Computed values

Ca6Zn5Ga [Cmmm] by DFT (r2SCAN) => rigidity modulus 26.2 GPa, Young's modulus 63.8 GPa, Poisson's coefficient ν 0.22, calculated density 3.62 g/cm³, bulk modulus −V(∂P/∂V) 37.6 GPa, A_U 0.86
orthorhombic Ba₂CoCuN₂ [Pmmm, No. 47] by DFT (r2SCAN) => electronic DOS in a window of about ±0.4 eV centered on the Fermi energy 0.339 states/eV per atom, spin polarisation near the Fermi level -8.32 %, largest on-site spin moment 1.437 μB
monoclinic PdTeO₃ [P2₁/m, No. 11] by DFT (r2SCAN) => calculated direct band gap 1.055 eV
Cr3Rh2O12 [Pbcn] by r2SCAN+U with independent particles and r2SCAN+U's gap, where absorption reaches 1 per μm (remark: 0.34 eV above the gap) => photon energy at α = 1 × 10⁴ cm⁻¹ 1.08 eV